Simulation summary

PET-OMAD-S (machine-learned potential) gives MgZn4Se4Te in C2 a unit cell volume of 484.2 Å³ and a number of formula units Z of 2. PET-OMAD-S (machine-learned potential) gives Mg2AsP7 in P1 a unit cell volume of 197.2 Å³ and a number of formula units Z of 1.